{"formula": "CN₃RuW₃", "sg": "No. 187", "xc": "PET-OMAD-S (machine-learned potential)", "unit cell volume (8 atoms) [Å³]": 80.57}
{"formula": "Co₃NiZr₂", "sg": "No. 166", "xc": "DFT-r2SCAN", "unit cell volume (hexagonal axes) [Å³]": 252.2, "number of atoms in the cell": 18}
{"formula": "MgFe2B2", "sg": "I4/mmm", "xc": "DFT-r2SCAN", "unit cell volume (10 atoms) [Å³]": 99.70}
{"formula": "cubic spinel copper(II) chromite", "xc": "PET-OMat-S (machine-learned potential)", "unit cell volume [Å³]": 603.9, "number of formula units Z": 8}
{"formula": "AlBr₆K₂Tl", "sg": "No. 225", "xc": "DFT-PBE", "unit cell volume (40 atoms) [Å³]": 1482}
{"formula": "pucherite (bismuth orthovanadate)", "xc": "r2SCAN+rVV10", "unit cell volume [Å³]": 314.4, "number of formula units Z": 4}
{"formula": "AgCrTaS4", "sg": "Imma", "xc": "DFT-r2SCAN", "unit cell volume (Z = 4) [Å³]": 550.8}
{"formula": "S₈W₃Zr", "sg": "No. 187", "xc": "GFN1-xTB (tight binding)", "unit cell volume (12 atoms) [Å³]": 216.6, "volume per atom [Å³]": 18.05}
{"formula": "BT4", "sg": "No. 59", "xc": "B3LYP", "unit cell volume [Å³]": 355.6, "number of formula units Z": 2}
{"formula": "half-Heusler yttrium platinum bismuth", "xc": "optB88-vdW", "unit cell volume (12 atoms) [Å³]": 308.3}
{"formula": "N₄ZnZr₆", "sg": "No. 63", "xc": "DFT-r2SCAN", "unit cell volume [Å³]": 628.3, "number of atoms in the cell": 44, "volume per atom [Å³]": 14.28}
{"formula": "orthorhombic tridymite (silicon dioxide)", "sg": "No. 20", "xc": "Vashishta (force field)", "unit cell volume (24 atoms) [Å³]": 344.9, "volume per atom [Å³]": 14.37}
{"formula": "PbSSnTe", "sg": "No. 11", "xc": "DFT-r2SCAN", "unit cell volume [Å³]": 237.7, "number of atoms in the cell": 8}
{"formula": "Na2TlCl3", "sg": "Immm", "xc": "DFT-r2SCAN", "unit cell volume [Å³]": 315.4, "number of atoms in the cell": 12, "volume per atom [Å³]": 26.28}
{"formula": "Nb3Ni11TlSb2", "sg": "P4/mmm", "xc": "DFT-r2SCAN", "unit cell volume [Å³]": 255.9, "number of atoms in the cell": 17}
{"formula": "Rb2NpO4", "sg": "I4/mmm", "xc": "DFT-PBE", "unit cell volume (Z = 2) [Å³]": 269.5}
{"formula": "Co₅Ni₅Y₂", "sg": "No. 47", "xc": "DFT-r2SCAN", "unit cell volume (Z = 1) [Å³]": 163.3, "volume per atom [Å³]": 13.61}
{"formula": "Cu₂SSe₃SiZn", "sg": "No. 8", "xc": "DFT-r2SCAN", "unit cell volume [Å³]": 324.2, "number of formula units Z": 2}
{"formula": "AuCCoY₂", "sg": "No. 123", "xc": "DFT-r2SCAN", "unit cell volume (5 atoms) [Å³]": 90.90}
{"formula": "Ga₃Rh", "sg": "No. 136", "xc": "DFT-r2SCAN", "unit cell volume (Z = 4) [Å³]": 276.5}
{"formula": "AgSr₂Zn", "sg": "No. 38", "xc": "DFT-r2SCAN", "unit cell volume (8 atoms) [Å³]": 252.9}
{"formula": "CSi₂", "sg": "No. 164", "xc": "DFT-r2SCAN", "unit cell volume [Å³]": 91.58, "number of atoms in the cell": 6, "volume per atom [Å³]": 15.26}
{"formula": "NiIn2", "sg": "Fm-3m", "xc": "PET-OMAD-S (machine-learned potential)", "unit cell volume [Å³]": 230.2, "number of formula units Z": 4}
{"formula": "Hg₂S₄TeZn₃", "sg": "No. 160", "xc": "PET-OMAD-S (machine-learned potential)", "unit cell volume (hexagonal axes) [Å³]": 688.7, "number of formula units Z": 3, "volume per atom [Å³]": 22.96}